DFT results

| Compound | Space group | Theory | Result |
|---|---|---|---|
| B1 Bi1 Ti3 | P6₃/mmc, hexagonal | r²SCAN | Bader partial charge averaged over Ti sites 1.09 e; Bader partial charge averaged over B sites -1.87 e; Bader partial charge averaged over Bi sites -1.41 e |
| Ca4 F2 Sb3 Sr2 | I4/mmm, tetragonal | r2SCAN+rVV10 | Bader partial charge averaged over Sr sites 1.41 e; Bader partial charge averaged over Ca sites 1.39 e; Bader partial charge averaged over Sb sites -2.17 e; Bader partial charge averaged over F sites -0.92 e |
| As4 Ni1 Pd3 Ti1 Zr2 | Pm, monoclinic | r²SCAN | Bader partial charge averaged over Zr sites 1.66 e; Bader partial charge averaged over Ti sites 1.49 e; Bader partial charge averaged over Ni sites -0.10 e; Bader partial charge averaged over Pd sites -0.49 e; Bader partial charge averaged over As sites -0.81 e |
| Cr₄AlB₆ MAB phase | - | r²SCAN | Bader partial charge averaged over Cr sites 0.77 e; Bader partial charge averaged over Al sites 1.63 e; Bader partial charge averaged over B sites -0.78 e |